Computed values

CMn2P2Sr2 (C2/m, #12)
functional: r²SCAN
unit-cell volume: 248.3 Å³
number of formula units Z: 2
volume per atom: 17.74 Å³

Ir2O9Sr3 (R-3c, #167)
functional: r²SCAN
unit-cell volume (hexagonal axes, 84 atoms): 1093 Å³

Al3As2N (Cmc21)
functional: r²SCAN
unit-cell volume (Z = 4): 422.0 Å³

wurtzite GaP (P63mc)
functional: LDA
unit-cell volume (Z = 2): 78.82 Å³

BaSrMgGa2P4 (Cm)
functional: PBEsol
unit-cell volume: 400.1 Å³
number of formula units Z: 2

Ge2LuOs2 (I4/mmm, #139)
functional: r²SCAN
unit-cell volume: 173.9 Å³
number of atoms in the cell: 10

NbPd2Cu (P4/mmm)
functional: PET-OMat-S (machine-learned potential)
unit-cell volume (Z = 1): 61.08 Å³

Zr4Pd3CuPb4 (P-43m)
functional: r²SCAN
unit-cell volume: 263.0 Å³
number of formula units Z: 1
volume per atom: 21.92 Å³

BGaP2 (R3m, #160)
functional: PET-MAD-S 1.6 (machine-learned potential)
unit-cell volume (hexagonal axes): 188.6 Å³
number of formula units Z: 3
volume per atom: 15.72 Å³

BeBr5LiPd (Pm, #6)
functional: r2SCAN+rVV10
unit-cell volume (Z = 1): 200.3 Å³

ordered CaAuAs0.25P0.75 (Imm2, #44)
functional: r²SCAN
unit-cell volume: 508.9 Å³
number of atoms in the cell: 24

CrS (P6_3/mmc, #194)
functional: LDA
unit-cell volume: 49.47 Å³
number of atoms in the cell: 4